Simulation summary

r2SCAN meta-GGA predicts that Sc2HfCo (Cmcm) has an E_above_hull of 90 meV/atom, a crystal binding energy relative to isolated atoms of 4.90 eV atom⁻¹, a DOS at E_F of 0.67 per eV per atom, a Sommerfeld constant without mass enhancement of 6.36 mJ/(mol K²), a calculated density of 6.85 g/cm³ and a spin-orbit-corrected formation energy per atom of -0.119 eV atom⁻¹.

r2SCAN meta-GGA gives W2Cr4Al3C3 (C2/c) an E_above_hull of 84 meV/atom, a crystal binding energy relative to isolated atoms of 5.39 eV atom⁻¹, a DOS at E_F of 0.48 per eV per atom, a Sommerfeld constant without mass enhancement of 13.6 mJ/(mol K²), a calculated density of 8.04 g/cm³ and a spin-orbit-corrected formation energy per atom of -0.085 eV atom⁻¹.

r²SCAN+rVV10 gives Na2Cr2VTe6 (C2/m) an E_above_hull of 53 meV/atom, a crystal binding energy relative to isolated atoms of 3.35 eV atom⁻¹, a DOS at E_F of 0.27 per eV per atom, a Sommerfeld constant without mass enhancement of 6.9 mJ/(mol K²), a calculated density of 5.34 g/cm³ and a spin-orbit-corrected formation energy per atom of -0.642 eV atom⁻¹.

r2SCAN meta-GGA predicts that Ni4Ga3Ge (R3) has an E_above_hull of 12 meV/atom, a crystal binding energy relative to isolated atoms of 4.23 eV atom⁻¹, a DOS at E_F of 0.24 per eV per atom, a Sommerfeld constant without mass enhancement of 4.56 mJ/(mol K²) and a calculated density of 8.73 g/cm³.

r²SCAN+rVV10 gives AcPuTe2 (R-3m) an E_above_hull of 0.0 meV/atom, a crystal binding energy relative to isolated atoms of 4.76 eV atom⁻¹, a DOS at E_F of 0.64 per eV per atom, a Sommerfeld constant without mass enhancement of 6.00 mJ/(mol K²), a calculated density of 8.78 g/cm³ and a spin-orbit-corrected formation energy per atom of -1.558 eV atom⁻¹.

r²SCAN+rVV10 predicts that EuI3 (europium(III) iodide) (Cmcm) has an E_above_hull of 27 meV/atom, a crystal binding energy relative to isolated atoms of 3.10 eV atom⁻¹, a DOS at E_F of 1.14 per eV per atom, a Sommerfeld constant without mass enhancement of 10.72 mJ/(mol K²), a calculated density of 5.85 g/cm³ and a spin-orbit-corrected formation energy per atom of -1.423 eV atom⁻¹.

r2SCAN meta-GGA gives Nb2Fe3Cu (P63/mmc) an E_above_hull of 19 meV/atom, a crystal binding energy relative to isolated atoms of 5.13 eV atom⁻¹, a DOS at E_F of 0.83 per eV per atom, a Sommerfeld constant without mass enhancement of 11.82 mJ/(mol K²) and a calculated density of 8.56 g/cm³.

r2SCAN meta-GGA gives Ti6Pd5Pt (Immm) an E_above_hull of 26 meV/atom, a crystal binding energy relative to isolated atoms of 5.15 eV atom⁻¹, a DOS at E_F of 0.79 per eV per atom, a Sommerfeld constant without mass enhancement of 22.2 mJ/(mol K²), a calculated density of 9.10 g/cm³ and a spin-orbit-corrected formation energy per atom of -0.623 eV atom⁻¹.